Simulation summary

According to DFT (r2SCAN), the Ni-Au-Zn compound NiAuZn10 (No. 44) has a volume of the conventional unit cell (Z = 2) of 331.2 Å³ and a volume per atom of 13.80 Å³.

According to MACE-MPA-0+D3(BJ) (machine-learned potential), the barium bismuth zirconium oxide BaBi2ZrO6 (No. 146) has a unit-cell volume (hexagonal axes) of 501.1 Å³ and a number of atoms in the cell of 30.

At the DFT (PBEsol) level, SrPI (No. 107) shows a conventional cell volume of 198.1 Å³ and a number of formula units Z of 2.

At the PBE+D3(BJ) level, rock salt AlP shows a volume of the unit cell (8 atoms) of 125.8 Å³.